{"compound": "a-B0.8Dy0.2O1.5/4H-SiC", "method": "dielectric-dependent PBE0", "remark": "a learned potential made the glass; 4f levels left out", "theoretical insulator gap [eV]": 8.516}
{"compound": "Sc4MgCuGa2", "space_group": "R-3m", "method": "DFT-r2SCAN", "reflectance (450 nm) [%]": 52, "reflectance (550 nm) [%]": 52, "reflectance (633 nm) [%]": 54, "reflectance (650 nm) [%]": 54}
{"compound": "Pt2Ir3La8", "space_group": "P-1, No. 2", "method": "DFT-r2SCAN", "elastic constant (C44) [GPa]": 10.3, "elastic constant (C55) [GPa]": 11.8, "elastic constant (C66) [GPa]": 11.6, "elastic constant (C14) [GPa]": -1.7, "elastic constant (C15) [GPa]": -2.0, "elastic constant (C16) [GPa]": 2.0}
{"compound": "rock-salt CrN", "space_group": "Fm-3m", "method": "RPBE", "formation energy [eV per atom]": -0.34, "experiment": "formation enthalpy -123 kJ/mol (fcc metal lattice, 298 K)"}
{"compound": "Ti2MnSbO8", "space_group": "Cmmm, No. 65", "method": "r2SCAN+U", "bulk modulus [GPa]": 203}
{"compound": "KLi2UBr6", "space_group": "C2/c", "method": "r2SCAN+U", "energy above hull [meV/atom]": 55, "density [g/cm³]": 3.51}
{"compound": "Ti6O(10-10) (P-31c) contact to molybdenum ditelluride (0001) (P63/mmc)", "method": "r2SCAN+rVV10 with HSE06 band edges", "remark": "this method failed a lab check: a barrier's change between two metals on one substrate", "electron barrier [eV]": 0.411, "hole barrier [eV]": 0.797}
{"compound": "film of copper on aluminum nitride (000-1)", "method": "DFT-r2SCAN", "interface energy [J/m²]": 2.18}
{"compound": "Cu3BaO4", "space_group": "Cmmm, No. 65", "system": "neutral oxygen-site vacancy, O-rich conditions", "method": "DFT-r2SCAN", "unrelaxed formation energy [eV]": 3.16, "change of net moment [μB]": 0.0}
{"compound": "GaCsS3", "space_group": "P21/c, No. 14", "system": "evaluated at temperature T = 300 K", "method": "r2SCAN+rVV10", "cubic forces at classical thermal displacements percent of harmonic": 20, "four phonon percent of heat carrying phonons scattering": 17, "tunnelling percent of conductivity": 22}
{"compound": "PdIr2Ca8", "space_group": "Cm, No. 8", "method": "DFT-r2SCAN", "field gradient Vzz (Pd) [×10²¹ V/m²]": -4.49, "field gradient's asymmetry (Pd)": 0.84, "quadrupole coupling size (Pd) [MHz]": 71.7, "highest NQR line (Pd) [MHz]": 19.5}
{"compound": "GaLi2BS4", "space_group": "I-4, No. 82", "method": "PET-OMat-S (machine-learned potential)", "lowest optical phonon at the zone centre (negative if imaginary) [cm⁻¹]": 127.0}
{"compound": "InAuPt", "space_group": "Pmc21, No. 26", "method": "DFT-HSE06", "theoretical band gap [eV]": 0.00}
{"compound": "a-Hf33.33O66.67", "system": "copper interstitial", "method": "DFT-HSE06", "remark": "this method failed its lab check; a learned potential made the glass", "standard deviation over sites of the transition level above valence band (+3/+2) [eV]": 0.32, "standard deviation over sites of the transition level above valence band (+2/+1) [eV]": 0.31, "standard deviation over sites of the transition level above valence band (+1/0) [eV]": 0.32, "standard deviation over sites of the transition level above valence band (0/-1) [eV]": 0.13, "standard deviation over sites of the transition level above valence band (+1/-1) [eV]": 0.16}
{"compound": "Hf4RhIn", "space_group": "P4/mmm", "system": "+1.2% biaxial strain in the (001) plane", "method": "DFT-PBEsol", "lowest optical phonon at the zone centre (negative if imaginary) [cm⁻¹]": 57.20}
{"compound": "SrAg2ZnF8", "space_group": "P-1", "method": "DFT-r2SCAN", "bulk modulus [GPa]": 51}
{"compound": "CuNi", "space_group": "Pmma, No. 51", "method": "DFT-r2SCAN", "log moment slope with log volume": 2.58, "hydrostatic bulk modulus [GPa]": 187}
{"compound": "C15H10N4", "space_group": "P-1", "method": "r2SCAN+rVV10", "shear modulus [GPa]": 4.0, "Young's modulus [GPa]": 10.5, "Poisson ratio": 0.33, "density [g/cm³]": 1.32, "hydrostatic bulk modulus [GPa]": 8.5, "universal anisotropy index": 11}
{"compound": "YScAuIn", "space_group": "F-43m", "method": "DFT-r2SCAN", "states at the Fermi level [per eV per atom]": 0.55}
{"compound": "C2/m As2Te3(001) on Amm2 SrNb6O16(010)", "method": "r2SCAN+rVV10 with HSE06 band edges", "valence offset (film less substrate) [eV]": 2.74, "conduction offset (film less substrate) [eV]": 0.26}
{"compound": "ZnGaInO4", "space_group": "P2/m, No. 10", "system": "hydrogen–vacancy complex (H(i)–V(In)), modeled as an ordered alloy", "method": "PBE0", "binding energy (positive if they attract) (v_In(-2) + H_i(+1) → v_In–H_i(-1)) [eV]": 2.22, "binding energy (positive if they attract) (v_In(-3) + H_i(+1) → v_In–H_i(-2)) [eV]": 2.42}
{"compound": "CoTa4Si", "space_group": "P4/mcc, No. 124", "system": "(101) surface plane, 7.7-Å-thick slab", "method": "DFT-HSE06", "remark": "doubtful: it includes the strain energy of another functional's geometry", "surface energy [J/m²]": 2.97}
{"compound": "Na2ZnO4H4", "space_group": "P21/c, No. 14", "method": "DFT-r2SCAN", "nearest neighbours (O–H) [Å]": 0.97, "nearest neighbours (Zn–O) [Å]": 1.93, "nearest neighbours (Na–O) [Å]": 2.27}
{"compound": "IrSc32Sb31", "space_group": "Im-3m, No. 229", "method": "DFT-r2SCAN", "theoretical band gap [eV]": 0.00}
{"compound": "chalcopyrite ZnSiP2", "method": "PET-OMat-S (machine-learned potential)", "mean lattice thermal conductivity at 300 K [W/(m K)]": 25.34, "lattice thermal conductivity across the c axis at 300 K [W/(m K)]": 25.32, "lattice thermal conductivity along the c axis at 300 K [W/(m K)]": 25.38, "mean lattice thermal conductivity at 300 K with a single isotope of each element [W/(m K)]": 26.29}
{"compound": "AgAlSe2", "space_group": "P3m1", "system": "-0.5% biaxial strain in the (0001) plane", "method": "DFT-r2SCAN", "lattice constant a [Å]": 3.701, "lattice constant c [Å]": 7.152, "density [g/cm³]": 5.729, "mean distance to the nearest neighbour [Å]": 2.543, "shortest distance from Ag to its first shell of neighbours [Å]": 2.537, "longest distance from Ag to its first shell of neighbours [Å]": 2.792, "experiment": "unstrained AgAlSe2 (chalcopyrite, I-42d): density 5.07 g/cm³ (X-ray)"}
{"compound": "ε-Cu3Sb", "space_group": "Pmmn, No. 59", "system": "neutral antimony-site vacancy, Sb-rich conditions", "method": "DFT-r2SCAN", "change of net moment [μB]": 0.0}
{"compound": "LaTiTaO6", "space_group": "P-31c", "system": "+1% biaxial strain in the (0001) plane", "method": "HSE06+BSE", "remark": "doubtful", "binding energy of the lowest direct exciton [eV]": 0.844, "energy of the lowest bright exciton [eV]": 4.380, "refractive index at 589 nm with excitons": 2.239}
{"compound": "Cu8PtNi", "space_group": "P4/m, No. 83", "system": "biaxially strained by +1.6% in the (001) plane", "method": "DFT-PBEsol", "lowest optical phonon at the zone centre (negative if imaginary) [cm⁻¹]": 111.4}
{"compound": "Ge3SSeTe", "space_group": "Imm2, No. 44", "method": "SG4", "remark": "doubtful: it relaxed to a cell whose proportions differ from the given one's by over 8%", "formation energy [eV per atom]": -0.17}
{"compound": "Ca3MnO4", "space_group": "Cmmm", "method": "r2SCAN+U", "electron density of states mass [m_e]": 0.98, "effective density of conduction states at 300 K [per cm³]": 2.4e+19, "distance to the next conduction band of its spin [eV]": 0.05, "hole mass [m_e]": 2.4, "hole density of states mass [m_e]": 11, "effective density of valence states at 300 K [per cm³]": 9.4e+20}
{"compound": "a-Se41.4As19Te18.6Sb12Si9", "method": "a learned potential", "density [g/cm³]": 4.514, "number density [atoms/nm³]": 30.961, "mean coordination": 2.557}